Formula	Functional	Remark	Result
Tb₂O₃/4H-SiC gate stack	r2SCAN with hybrid band edges	a learned potential made the glass; this method failed a lab check: barrier for electrons; 4f levels left out	CBO (barrier for electrons) -0.404 eV
tetragonal ZnSiAs₂(110) covered by H-phase Ti₂AlN(0001), coincidence cell 2	r2SCAN+rVV10 with HSE06 band edges	this method failed a lab check: a barrier's change between two metals on one substrate	Schottky barrier height for electrons 0.829 eV; Schottky barrier height for holes 0.865 eV
interface between Ta(110) and Sr-terminated SrZrO₃(010)	r2SCAN+rVV10 with HSE06 band edges	-	Schottky barrier height for electrons 0.770 eV
La on InAlP2(001)	r2SCAN with HSE06 band edges	this method failed a lab check: a barrier's change between two contacts on one III–V crystal; this method failed a lab check: a barrier's change between two nitrides or other such compounds on Si or Ge	Schottky barrier height for electrons 0.58 eV; Schottky barrier height for holes 1.65 eV
trigonal Te(101̄0) covered by cubic Mo₃Ga(110)	r2SCAN+rVV10 with HSE06 band edges	this method failed a lab check: a barrier's change between two metals on one substrate	Schottky barrier height for electrons 0.46 eV; Schottky barrier height for holes -0.05 eV
AlP(001)–VSi₂ interface	r2SCAN with HSE06 band edges	this method failed a lab check: a barrier's change between two contacts on one III–V crystal; this method failed a lab check: a barrier's change between two nitrides or other such compounds on Si or Ge	Schottky barrier height for electrons 0.664 eV; Schottky barrier height for holes 1.59 eV
C2/m CuAl(001) on R-3m RbLaS2(0001), fit 2	r2SCAN+rVV10 with HSE06 band edges	this method failed a lab check: a barrier's change between two metals on one substrate	Schottky barrier height for electrons 3.06 eV; Schottky barrier height for holes 0.366 eV
cubic InAs(110) covered by orthorhombic Pd₃B(001)	r2SCAN+rVV10 with HSE06 band edges	this method failed a lab check: a barrier's change between two metals on one substrate	Schottky barrier height for electrons -0.31 eV; Schottky barrier height for holes 0.60 eV
tetragonal Ca₄Sb₂O(001) covered by rock-salt NbN(100)	r2SCAN+rVV10 with HSE06 band edges	this method failed a lab check: a barrier's change between two metals on one substrate	Schottky barrier height for electrons 0.213 eV; Schottky barrier height for holes 1.15 eV
cubic VFeSb(110) covered by hexagonal close-packed Os(0001)	r2SCAN+rVV10 with HSE06 band edges	this method failed a lab check: a barrier's change between two metals on one substrate	Schottky barrier height for electrons 0.570 eV; Schottky barrier height for holes 0.875 eV
cubic GaSb(110) covered by hexagonal Ta₄AlC₃(0001)	r2SCAN+rVV10 with HSE06 band edges	this method failed a lab check: a barrier's change between two metals on one substrate	Schottky barrier height for electrons 0.298 eV; Schottky barrier height for holes 0.316 eV
Fm-3m Al(100) on Fm-3m RbF(100)	r2SCAN+rVV10 with HSE06 band edges	this method failed a lab check: a barrier's change between two metals on one substrate	Schottky barrier height for electrons 3.50 eV; Schottky barrier height for holes 4.24 eV